{"formula": "nickel disilicide", "sg": "Fm3̄m", "case": "double counting: fixed, kelvin: 600", "xc": "PBEsol+DMFT at 600 K with a fixed double counting", "magnetic ions' share of the states at the poorer edge of the gap by DMFT, taken as 0 if there is no gap or a wide band sets it [%]": 0.0}
{"formula": "Co3RuS8", "sg": "R-3", "xc": "PBEsol+DMFT at 600 K with a fixed double counting", "magnetic ions' share of the states at the poorer edge of the gap by DMFT, taken as 0 if there is no gap or a wide band sets it [%]": 0.0, "mean lasting moment of the Co atoms by DMFT [μB]": 0.9}